Crystal, Space group, System, Method, BE relative to E_F [eV], Core-level ΔE_b [eV], Initial-state contribution to the core-level shift [eV], Screening contribution to the core-level shift [eV]
Nb3Ir, Pm-3n, "iridium 4f core state, reference: iridium, in space group 225", r²SCAN, 60.64, -0.16, -0.32, 0.16
Cr5B3, I4/mcm, "chromium 2p core state, reference: chromium, in space group 229", r²SCAN, 574.32, 0.06, 0.16, -0.10
V8C7, P4332, "V 2p core level, reference: vanadium, in space group 229", r²SCAN, 513.30, 1.20, 1.23, -0.03
TiMoN2, P4/mmm, "nitrogen 1s core state, reference: TiN, in space group 225", r²SCAN, 397.44, 0.27, 0.43, -0.16